We ran r²SCAN+D4 on H2As4O2S3 (P1) and found that its cell volume is 211.1 Å³ and its number of formula units Z is 1.
When Sc3Zr8 (C2/m) is calculated with DFT-r2SCAN, the cell volume (22 atoms) is 516.1 Å³.
We ran RPBE on SiHfCN (P4/mmm, no. 123) and found that its cell volume (4 atoms) is 46.40 Å³ and its volume per atom is 11.60 Å³.
We ran HSE06+D3 on CaIn2Se4 (R-3m, no. 166) and found that its cell volume (hexagonal axes, Z = 3) is 588.8 Å³ and its volume per atom is 28.04 Å³.
When Ag(NH3)Br (P21/m, no. 11) is calculated with r²SCAN+rVV10, the cell volume (Z = 2) is 160.2 Å³.
When lithium peroxide (P-6m2, no. 187) is calculated with PBE0, the cell volume is 32.80 Å³ and the number of formula units Z is 1.
We ran DFT-PBE on PbGe5 (C2/m, no. 12) and found that its cell volume is 641.8 Å³ and its number of formula units Z is 4.
When CdZn3S2Se2 (Cm, no. 8) is calculated with DFT-PBEsol, the cell volume is 353.0 Å³, the number of atoms in the cell is 16 and the volume per atom is 22.06 Å³.
When LaScO3 (P3m1) is calculated with WC, the cell volume (5 atoms) is 67.87 Å³ and the volume per atom is 13.57 Å³.
When LuNb3O6 (Cm, no. 8) is calculated with DFT-r2SCAN, the cell volume is 257.2 Å³ and the number of atoms in the cell is 20.
We ran PET-OMAD-S+D3(BJ) (machine-learned potential) on GaBP2 (P3m1, no. 156) and found that its cell volume (Z = 2) is 120.9 Å³.
We ran DFT-r2SCAN on Y2AsPO6 (R3m, no. 160) and found that its cell volume (hexagonal axes, 30 atoms) is 512.9 Å³.